Computed values

* vysotskite (PdS) (P4₂/m), 600 K: r²SCAN κ_lat 9.7 W m-1 K-1, lattice thermal conductivity without isotope scattering 10 W m-1 K-1, lattice thermal conductivity at a grain size of 100 nm 5.6 W m-1 K-1, lattice component of thermal diffusivity 4.2 mm²/s, volumetric specific heat at constant volume 2.31 MJ/(m³ K), anharmonic phonon linewidth as a percentage of phonon frequency (weighted by heat capacity) 0.86
* YSc₂Rh (Cmcm): r²SCAN net magnetic moment μ 0.23 μ_B/atom
* Ta₄Pd₅Au (Cmmm): MS0 E_f -0.35 eV per atom
* ZnCoPuO₆ (P-31c): r²SCAN+U Co–O nearest-neighbor distance 1.91 Å, Pu–O nearest-neighbor distance 2.00 Å, Zn–O nearest-neighbor distance 2.11 Å
* Li₂FeF₄ (P2₁/c): HSE largest unsigned sphere-projected magnetic moment among iron sites 3.46 Bohr magnetons
* NaAlH₄ (I4₁/a): r²SCAN m*_DOS (electrons) 0.94 mₑ, NC (300 K) 2.3e+19 cm⁻³, energy separation between the two lowest conduction bands 0.11 eV, hole effective mass 3.1 mₑ, m*_DOS,h 9.0 mₑ, valence-band effective DOS at 300 K 6.8e+20 cm⁻³
* BaCr₂As₂ (I4/mmm): r²SCAN rms displacement of Ba along c at 298 K 0.105 Å, √⟨u_⊥c²⟩ of Ba at 298 K 0.103 Å, rms displacement of Cr along c at 298 K 0.097 Å, √⟨u_⊥c²⟩ of Cr at 298 K 0.097 Å, rms displacement of As along c at 298 K 0.104 Å, √⟨u_⊥c²⟩ of As at 298 K 0.093 Å
* Cu₂CdSnTe₃Se (Cm): HSE06 + SOC intrinsic Seebeck coefficient at 300 K with DOS scattering -675 uV/K, intrinsic Seebeck coefficient at 600 K with DOS scattering -396 uV/K, intrinsic Seebeck coefficient at 900 K with DOS scattering -282 uV/K
* half-Heusler TaPtGa, Ga vacancy, under the most favorable growth conditions for the defect: r²SCAN with HSE06 band edges (remark: further charges may be stable) defect formation energy at the valence band maximum (q = +3) 3.01 eV, defect formation energy at the valence band maximum (q = -1) 4.40 eV, defect formation energy at the valence band maximum (q = -2) 5.43 eV, defect formation energy at the valence band maximum (q = -3) 6.54 eV
* In₂O₃ (Pbcn): r²SCAN+D3(BJ)-ATM εs 13.4
* Mg₂Sc₂Ag₃ (R-3m), (0001)-oriented surface, 21.3 Å slab: r²SCAN+SOC surface energy per unit area 0.83 J m-2
* amorphous Si₃₄.₄Sr₆.₁O₂₈.₆N₃₀.₉: r²SCAN+rVV10 (remark: a learned potential made the glass) mean Born effective charge (BEC) on nitrogen atoms -2.21 e, mean Born effective charge (BEC) on oxygen atoms -1.90 e, mean Born effective charge (BEC) on silicon atoms 3.11 e, mean Born effective charge (BEC) on strontium atoms 2.54 e